{"compound": "ordered Ta0.2Nb0.8Mn", "space_group": "P4/mmm", "method": "r²SCAN", "imaginary dielectric function ε_2 (interband only) at 3 eV": 29, "imaginary dielectric function ε_2 (interband only) at 5 eV": 19}
{"compound": "Yb2In", "space_group": "Pnma", "method": "r²SCAN", "imaginary dielectric function ε_2 (interband only) at 3 eV": 7.3, "imaginary dielectric function ε_2 (interband only) at 5 eV": 4.9}
{"compound": "ordered Hf0.75Ti0.25Pt", "space_group": "Pm", "method": "r²SCAN", "imaginary dielectric function ε_2 (interband only) at 0.5 eV": 53, "imaginary dielectric function ε_2 (interband only) at 0.75 eV": 35, "imaginary dielectric function ε_2 (interband only) at 1 eV": 25, "imaginary dielectric function ε_2 (interband only) at 1.25 eV": 22, "imaginary dielectric function ε_2 (interband only) at 1.5 eV": 22, "imaginary dielectric function ε_2 (interband only) at 2 eV": 21}
{"compound": "Au5AlBi", "space_group": "P4/mmm", "method": "r²SCAN", "imaginary dielectric function ε_2 (interband only) at 3 eV": 8.2, "imaginary dielectric function ε_2 (interband only) at 5 eV": 5.5}